Calculated properties

formula  symmetry  functional  result
Zn₂Ca₅  C2/c  r2SCAN  distance to the convex hull 10 meV per atom; E_coh 2.05 eV per atom; total DOS at the Fermi energy 0.94 per eV per atom; band value of the electronic specific heat coefficient 15.54 mJ/(mol K²); volumetric mass density 2.36 g/cm³
FeZnPb₂O₆  R3  r²SCAN+U  distance to the convex hull 75 meV per atom; total DOS at the Fermi energy 0.08 per eV per atom; band value of the electronic specific heat coefficient 2.0 mJ/(mol K²); volumetric mass density 8.44 g/cm³; formation enthalpy with spin-orbit coupling -1.257 eV per atom
CaAgRb₂F₆  P4/mmm  r2SCAN  distance to the convex hull 16 meV per atom; E_coh 4.05 eV per atom; total DOS at the Fermi energy 0.11 per eV per atom; band value of the electronic specific heat coefficient 2.6 mJ/(mol K²); volumetric mass density 4.19 g/cm³
PuPaTh₂Se₄  P2/m  r²SCAN+rVV10  distance to the convex hull 31 meV per atom; E_coh 5.94 eV per atom; total DOS at the Fermi energy 0.74 per eV per atom; band value of the electronic specific heat coefficient 13.92 mJ/(mol K²); volumetric mass density 10.34 g/cm³; formation enthalpy with spin-orbit coupling -1.660 eV per atom
Ir₄Mg₈Ca  I4/mmm  r2SCAN  distance to the convex hull 36 meV per atom; E_coh 3.75 eV per atom; total DOS at the Fermi energy 0.48 per eV per atom; band value of the electronic specific heat coefficient 14.6 mJ/(mol K²); volumetric mass density 7.01 g/cm³; formation enthalpy with spin-orbit coupling -0.345 eV per atom
ZnCo₂FeC  C2/m  r2SCAN  distance to the convex hull 211 meV per atom; E_coh 4.54 eV per atom; total DOS at the Fermi energy 0.33 per eV per atom; band value of the electronic specific heat coefficient 3.85 mJ/(mol K²); volumetric mass density 7.68 g/cm³
Ga₂Sc₆CO  P4/mmm  r2SCAN  distance to the convex hull 23 meV per atom; E_coh 5.26 eV per atom; total DOS at the Fermi energy 0.52 per eV per atom; band value of the electronic specific heat coefficient 12.2 mJ/(mol K²); volumetric mass density 4.25 g/cm³
AlAuCe  Pnma  r2SCAN  distance to the convex hull 0.0 meV per atom; E_coh 4.43 eV per atom; total DOS at the Fermi energy 0.95 per eV per atom; band value of the electronic specific heat coefficient 6.75 mJ/(mol K²); volumetric mass density 8.98 g/cm³; formation enthalpy with spin-orbit coupling -0.798 eV per atom
SnPdSc  P-62c  r2SCAN  distance to the convex hull 0.0 meV per atom; E_coh 4.68 eV per atom; total DOS at the Fermi energy 0.33 per eV per atom; band value of the electronic specific heat coefficient 2.34 mJ/(mol K²); volumetric mass density 7.70 g/cm³; formation enthalpy with spin-orbit coupling -0.878 eV per atom
Au₅MgSc₄  P4/mmm  r2SCAN  distance to the convex hull 17 meV per atom; E_coh 4.31 eV per atom; total DOS at the Fermi energy 0.56 per eV per atom; band value of the electronic specific heat coefficient 13.1 mJ/(mol K²); volumetric mass density 10.36 g/cm³; formation enthalpy with spin-orbit coupling -0.842 eV per atom
Al₂Cu₂PdFeTi₂  P-4m2  r2SCAN  distance to the convex hull 11 meV per atom; E_coh 4.59 eV per atom; total DOS at the Fermi energy 0.59 per eV per atom; band value of the electronic specific heat coefficient 11.12 mJ/(mol K²); volumetric mass density 6.65 g/cm³
Sn₄Mg₇Ca₃  C2/m  r2SCAN  distance to the convex hull 52 meV per atom; E_coh 2.66 eV per atom; total DOS at the Fermi energy 0.31 per eV per atom; band value of the electronic specific heat coefficient 10.2 mJ/(mol K²); volumetric mass density 3.52 g/cm³; formation enthalpy with spin-orbit coupling -0.423 eV per atom
SrBiSb  Cmcm  r²SCAN+rVV10  distance to the convex hull 8 meV per atom; E_coh 3.20 eV per atom; total DOS at the Fermi energy 0.24 per eV per atom; band value of the electronic specific heat coefficient 1.74 mJ/(mol K²); volumetric mass density 7.19 g/cm³; formation enthalpy with spin-orbit coupling -0.777 eV per atom
Y2Co2SnGeC  Cm  r2SCAN  distance to the convex hull 41 meV per atom; E_coh 5.16 eV per atom; total DOS at the Fermi energy 0.46 per eV per atom; band value of the electronic specific heat coefficient 7.56 mJ/(mol K²); volumetric mass density 6.83 g/cm³; formation enthalpy with spin-orbit coupling -0.521 eV per atom
K₅O₂Cl₂  C2/m  r²SCAN+rVV10  distance to the convex hull 88 meV per atom; E_coh 3.04 eV per atom; total DOS at the Fermi energy 0.27 per eV per atom; band value of the electronic specific heat coefficient 5.76 mJ/(mol K²); volumetric mass density 2.09 g/cm³
Sn3As2Se6  P-3  r²SCAN+rVV10  distance to the convex hull 128 meV per atom; E_coh 3.21 eV per atom; total DOS at the Fermi energy 0.015 per eV per atom; band value of the electronic specific heat coefficient 0.3 mJ/(mol K²); volumetric mass density 5.32 g/cm³; formation enthalpy with spin-orbit coupling -0.228 eV per atom
Rh₆Ti₅Sc  Cmmm  r2SCAN  distance to the convex hull 27 meV per atom; E_coh 5.84 eV per atom; total DOS at the Fermi energy 0.65 per eV per atom; band value of the electronic specific heat coefficient 18.2 mJ/(mol K²); volumetric mass density 8.24 g/cm³
Sn₂PdMgLa  I-4m2  r2SCAN  distance to the convex hull 23 meV per atom; E_coh 3.98 eV per atom; total DOS at the Fermi energy 0.26 per eV per atom; band value of the electronic specific heat coefficient 3.10 mJ/(mol K²); volumetric mass density 6.98 g/cm³; formation enthalpy with spin-orbit coupling -0.724 eV per atom
Sc6AlSn2  P-62m  r2SCAN  distance to the convex hull 35 meV per atom; E_coh 4.35 eV per atom; total DOS at the Fermi energy 0.50 per eV per atom; band value of the electronic specific heat coefficient 10.53 mJ/(mol K²); volumetric mass density 4.19 g/cm³; formation enthalpy with spin-orbit coupling -0.541 eV per atom
Au₄Ca₂Ba₃  C2/m  r2SCAN  distance to the convex hull 74 meV per atom; E_coh 3.35 eV per atom; total DOS at the Fermi energy 0.81 per eV per atom; band value of the electronic specific heat coefficient 17.19 mJ/(mol K²); volumetric mass density 7.19 g/cm³; formation enthalpy with spin-orbit coupling -0.686 eV per atom
In₂Fe₃S₂  R-3m  r2SCAN  distance to the convex hull 145 meV per atom; E_coh 3.79 eV per atom; total DOS at the Fermi energy 0.54 per eV per atom; band value of the electronic specific heat coefficient 8.89 mJ/(mol K²); volumetric mass density 6.40 g/cm³
Ta2VSe4S2  R3m  r²SCAN+rVV10  distance to the convex hull 99 meV per atom; E_coh 5.22 eV per atom; total DOS at the Fermi energy 0.34 per eV per atom; band value of the electronic specific heat coefficient 7.11 mJ/(mol K²); volumetric mass density 7.02 g/cm³; formation enthalpy with spin-orbit coupling -0.938 eV per atom
WSr₂N₃  C2/c  r2SCAN  distance to the convex hull 78 meV per atom; E_coh 5.36 eV per atom; total DOS at the Fermi energy 0.25 per eV per atom; band value of the electronic specific heat coefficient 3.48 mJ/(mol K²); volumetric mass density 6.71 g/cm³; formation enthalpy with spin-orbit coupling -1.034 eV per atom
Sn₄PtRh₂  C2/m  r2SCAN  distance to the convex hull 62 meV per atom; E_coh 4.66 eV per atom; total DOS at the Fermi energy 0.33 per eV per atom; band value of the electronic specific heat coefficient 5.46 mJ/(mol K²); volumetric mass density 10.18 g/cm³; formation enthalpy with spin-orbit coupling -0.421 eV per atom